DFT results

calcium carbide in I4/mmm was studied in GW (G0W0 from r²SCAN), where its calculated energy gap equals 3.61 eV.